Rb2IrF6 (P-3m1) by r2SCAN shifted to the HSE06 gap => computed optical absorption onset relative to E_g 0.08 eV, direct absorption onset at α = 10 μm⁻¹ 5.63 eV, direct optical absorption coefficient α at λ = 589 nm 0.00 per μm, ideal solar cell efficiency η (thickness L = 0.5 μm, direct absorption) 4.8 %
RhPt (R-3m) by GGA-PBEsol => lowest ω_opt(Γ) (< 0 if imaginary) 62.81 cm-1
RaLuAgS3 (C2/m) by r²SCAN => V_zz(Ag) -5.24 ×10²¹ V/m², η_Q(Ag) 0.40, V_zz(Ra) -14.2 ×10²¹ V/m², η_Q(Ra) 0.04, V_zz(Lu) -7.03 ×10²¹ V/m², η_Q(Lu) 0.66
Y2Pd5Zn5 (Pmmm) by r²SCAN => orbital-resolved DOS at E_F for Y 4d (eV⁻¹ per Y atom) 0.91, orbital-resolved DOS at E_F for Pd 4d (eV⁻¹ per Pd atom) 0.18, orbital-resolved DOS at E_F for Zn 3d (eV⁻¹ per Zn atom) 0.012
CaYAgS3 (C2/m) by r²SCAN (remark: has imaginary modes; without LO-TO splitting) => maximum zone-center phonon frequency (no LO-TO splitting) 323 cm-1
LaTe (100)/SrCO3 (101) by r2SCAN+rVV10 (remark: this method failed a lab check: work of separation) => work of separation (WoS) 0.426 J m⁻²
Ga2Al2N3P (P3m1), at 5 GPa by GGA-PBEsol => density of states within about 0.2 eV of the Fermi energy 0.080 states/eV per atom
Cs3VBr7 (P4/mbm) by r2SCAN+U+rVV10 => effective DOS N_v (T = 300 K) 8.9e+20 cm^-3, energy offset ΔE to the next same-spin valence band 0.00 eV, separation of the valence-band edges of the two spin channels 0.02 eV
Zr6Fe2In (Immm) by r²SCAN => magnetic moment per atom 0.0 μ_B/atom
CaTlTeI, Br substituting for I in a sheet, 1 in 9 by LDA (remark: doubtful) => ionization potential (IP) 6.3 eV
Sr2EuCu2GaO7 (Ima2) by r2SCAN shifted to the HSE06 gap => computed optical absorption onset relative to E_g 0.04 eV, direct absorption onset at α = 10 μm⁻¹ 2.62 eV, direct optical absorption coefficient α at λ = 589 nm 0.00 per μm, ideal solar cell efficiency η (thickness L = 0.5 μm, direct absorption) 10.2 %
Ti2NbBi (P4/mmm) by r²SCAN => mean atomic volume 19 Å³/atom
Sc6MoO12 (R-3), interstitial Sc by r2SCAN with HSE06 band edges (remark: further charges may be stable) => trap level E_t − E_v (3+/2+) 3.00 eV, trap depth E_c − E_t (3+/2+) 0.80 eV, trap level E_t − E_v (2+/+) 3.57 eV
Na3Sb3O6(AsO4)2 (P2_1/c) by r²SCAN => electron DOS effective mass 0.36 m0, effective density of states in the conduction band at room temperature 5.3e+18 cm^-3, energy separation to the next conduction band 1.50 eV, effective mass of holes 3.1 m0, hole density-of-states effective mass 8.6 m0, effective DOS N_v (T = 300 K) 6.3e+20 cm^-3
MgGa(001) (Cmcm), 10.3 Å film by PET-MAD-S 1.6 (machine-learned potential) => γ_surf 1.0 J m⁻²
Sr3Ca12Ag (P4/mmm) by r²SCAN => ρλ along the worst axis 29.9 ×10⁻¹⁶ Ω m², charge-current spin polarization P_j 0.0 %
CaZnOS (Pnma) by r2SCAN shifted to the HSE06 gap => direct absorption onset at α = 1 μm⁻¹ 4.02 eV, computed optical absorption onset relative to E_g 0.08 eV, direct absorption onset at α = 10 μm⁻¹ 5.01 eV, direct optical absorption coefficient α at λ = 589 nm 0.00 per μm, ideal solar cell efficiency η (thickness L = 0.5 μm, direct absorption) 0.0 %
Cr2AlB6 (P6/mmm) by r²SCAN (remark: metallic, and in good metals electrons carry most of the heat) => bulk/shear modulus ratio 1.27, longitudinal sound velocity 10.3 km s⁻¹, shear wave velocity 6.37 km s⁻¹, v_m 7.02 km s⁻¹, Debye temp. 1050 K, κ_ph,min 3.2 W/m-K
CsRbZn2As2 (P-3m1) by r2SCAN+rVV10 => energy above hull (E_hull) 2 meV per atom, crystal binding energy relative to isolated atoms 2.42 eV atom⁻¹, density 4.77 g/cm³
chalcopyrite CdGeAs2, point defect V(As) by r2SCAN+rVV10 with HSE06 band edges (remark: further charges may be stable) => trap level E_t − E_v (0/-) 0.04 eV, trap depth E_c − E_t (0/-) 0.48 eV
AgZnVO4 (I-4), point defect Ag(Zn) by r2SCAN with HSE06 band edges (remark: further charges may be stable) => zero-phonon energy for electron capture at a centre of charge 0 2.22 eV, structural relaxation energy after a defect of charge 0 captures an electron 0.62 eV, mean phonon energy ħω for electron capture at q = 0 68 meV, classical electron capture barrier for charge state 0 1.04 eV, PL peak position for radiative electron capture by the 0 charge state 1.60 eV, emission FWHM at room temperature for electron capture in charge state 0 0.52 eV
Na2PbVCl8 (P2/m) by r2SCAN+U+rVV10 => mean atomic volume 25 Å³/atom
YAg (100)/BaWO4 (001) by r2SCAN+rVV10 (remark: this method failed a lab check: work of separation) => work of separation (WoS) 1.13 J m⁻²
MgZrAu4 (Cmmm) by r²SCAN => bulk modulus B 137 GPa
BaGa4O7 (Pmn2_1), point defect Pr(Ba) by HSE (remark: 4f levels left out) => trap level E_t − E_v (+/0) 4.55 eV, trap depth E_c − E_t (+/0) 0.03 eV
Ba2ScPd4Sn3 (P-4m2), neutral point defect Sc(Sn) (5-fold site), 30-atom cell, from the pure elements by GGA-PBEsol => energy of formation 0.7 eV
TaMo8 (I4/mmm) by M11-L => density of states within about 0.2 eV of the Fermi energy 0.450 states/eV per atom
CsAmS4 (P4/nbm) by r2SCAN+rVV10 => magnetic moment per atom 1.0 μ_B/atom
corundum-type In2O3 by HISS => computed min. direct gap 3.782 eV; vs experiment: In2O3 (cubic, Ia-3): band gap = 2.8 eV (direct)
Amm2 BaTiO3(100) on Cmc21 SrBi2Ta2O9(100) by r2SCAN+rVV10 => shortest interatomic distance across the interface 1.98 Å
Bi3In3S8 (R-3m), p-type conduction by HSE06 with spin–orbit coupling => S (300 K, doping 1e+18 cm⁻³) -4 uV/K, S (300 K, doping 1e+19 cm⁻³) -4 uV/K, S (300 K, doping 1e+20 cm⁻³) -4 uV/K, S (300 K, doping 1e+21 cm⁻³) -4 uV/K
RbK2Tl3I6 (C2/m) by HSE => computed bandgap 3.8 eV